First-principles data

* SnTiZrSe₆ [P3m1, no. 156]: rVV10 volume 25 Å³/atom
* NbHfSi [P4/nmm, no. 129]: DFT (r2SCAN) volume 18 Å³/atom